First-principles data

titanium vanadium oxide TiV2O7 [#5]
functional: r2SCAN+U
static k value: 25

MoFeO4Cl [#129], 2D form, 2 layers
functional: rev-vdW-DF2
remark: not the ground state
cleaving energy: 0.4 J m⁻²

copper indium gallium selenide Cu2InGaSe4 [#121]
functional: r2SCAN
formation energy per atom: -0.6 eV per atom

manganese cobalt arsenide Mn3CoAs4 [#164], (10-11) surface
functional: r2SCAN
work function Φ: 4.8 eV